Calculated properties

UNa2Te2O10 [C2/m] / r²SCAN+rVV10 / net moment per formula unit: 0.00 μB
MnLiBr4 [P2/m] / r²SCAN+U+rVV10 / magnetic moment: 4.00 μB per formula unit
ULi2Te3 [C2/m] / DFT-PBEsol / magnetic moment: 2.00 μB per formula unit
Mo3W3Te8 [R3] / r²SCAN+rVV10 / total spin moment per formula unit: 0.00 μB
TaTi3C2 [R-3m] / DFT (r2SCAN) / magnetic moment per formula unit: 0.00 μB
CsN2 [Immm] / r²SCAN+rVV10 (remark: the magnetic order is undecided) / net magnetic moment: 0.00 μB per formula unit
Co5Cr [Amm2] / DFT-PBEsol (remark: doubtful) / total spin moment per formula unit: 4.35 μB
FeSc4Te [C2/c] / DFT (r2SCAN) / total spin moment per formula unit: 0.00 μB
Tl4BaTe7 [C2] / r²SCAN+rVV10 / net magnetic moment: 0.00 μB per formula unit
Ge2SeS3 [P2221] / DFT (r2SCAN) / total spin moment: 0.00 μB/formula unit
tulameenite (CuPt2Fe) / HISS (remark: other calculations of this phase find no net moment) / net moment: 3.88 μB/formula unit
Co8Nb [I4/mmm] / BEEF-vdW / total magnetic moment per formula unit: 10.10 μB
CuScH [P4/nmm] / DFT-PBEsol / net moment per formula unit: 0.00 μB
Cr2Ti3N5 [C2/m] / DFT-PBEsol (remark: another spin order may be lower) / magnetic moment: 3.76 μB per formula unit
FeTiSr2O6 [Fm-3m] / AM05 (remark: other calculations of this phase find no net moment) / net magnetic moment: 2.00 μB per formula unit
SnPt3Mg6 [P4/mmm] / DFT (r2SCAN) / net magnetic moment: 0.00 μB per formula unit
AuCuMn3 [I4mm] / DFT (r2SCAN) / total magnetic moment: 0.00 μB per formula unit
Mn2Co2C [P4/mmm] / DFT-PBE / net magnetic moment: 2.57 μB per formula unit
KGe30MoTe8Se24 [Cm] / r²SCAN+rVV10 (remark: the magnetic order is undecided) / magnetic moment: 3.00 μB per formula unit
Ti9GeS16 [P-3m1] / DFT (r2SCAN) / magnetic moment per formula unit: 3.55 μB
CaB2C4 [Amm2] / r²SCAN+rVV10 / total magnetic moment per formula unit: 0.00 μB
Ni7Si [Fm-3m] / DFT (r2SCAN) / magnetic moment per formula unit: 3.71 μB
MgK2S2 [Ibam] / DFT (r2SCAN) / total magnetic moment per formula unit: 0.00 μB
RuVAs [P4/nmm] / DFT (r2SCAN) / magnetic moment: 0.00 μB per formula unit